At the PBEsol+U+V level, BaFe(SO4)2 (P-1) shows a d-orbital contribution to the valence band maximum from PBEsol+U+V of 13 %, an average U value from linear response theory of 8.04 eV and an average metal–ligand intersite Hubbard V from linear response of 1.35 eV.